Computed values

Task: estimate the r2SCAN meta-GGA result for a neutral V_Ag center in IrAgCu₂Al₄ in P3m1 (simulation box of 32 atoms).
Answer: mean radial displacement of the defect's first coordination shell (positive outward) -0.296 Å and largest host-atom relaxation distance 1.208 Å

Q: What does r2SCAN meta-GGA give for a neutral Ag-on-Y antisite (next to 5 Ag and 3 Ga) in Y4Ag3Ga in R-3m (32-atom cell)?
A: The mean radial displacement of the defect's first coordination shell (positive outward) is -0.003 Å and the largest host-atom relaxation distance is 0.170 Å.

Q: What does r2SCAN meta-GGA give for a neutral Ga-on-Al antisite (site 1 of 3) in Ca2CuGa3Al4 in P-4m2 (30-atom cell)?
A: The mean radial displacement of the defect's first coordination shell (positive outward) is 0.005 Å and the largest host-atom relaxation distance is 0.014 Å.

Q: What does r2SCAN meta-GGA give for a neutral V_As center (site 1 of 5) in Ga₃Al₃PAs₅ in P1 (simulation box of 24 atoms)?
A: The mean radial displacement of the defect's first coordination shell (positive outward) is -0.148 Å and the largest host-atom relaxation distance is 0.639 Å.

Task: estimate the r2SCAN meta-GGA result for a neutral Pd vacancy (site 4 of 4) in Zr2Pd9Cu in P4/mmm (24-atom cell).
Answer: mean radial displacement of the defect's first coordination shell (positive outward) -0.036 Å and largest host-atom relaxation distance 0.109 Å

Q: What does DFT (PBEsol) give for a neutral Bi_Co center in BiCoO₃ in Pnma (simulation box of 40 atoms)?
A: The mean radial displacement of the defect's first coordination shell (positive outward) is 0.210 Å and the largest host-atom relaxation distance is 0.237 Å.

Task: estimate the DFT (PBEsol) result for a neutral Zr-on-Mg antisite (next to 5 Au, 4 Mg and 4 Zr) in Mg3ZrAu2 in Pmc21 (24-atom cell).
Answer: mean radial displacement of the defect's first coordination shell (positive outward) 0.025 Å and largest host-atom relaxation distance 0.141 Å

Q: What does r2SCAN meta-GGA give for a neutral V_Pd center in Zr₂PdCu₃In₂ in P4̄m2 (simulation box of 32 atoms)?
A: The mean radial displacement of the defect's first coordination shell (positive outward) is -0.089 Å and the largest host-atom relaxation distance is 0.118 Å.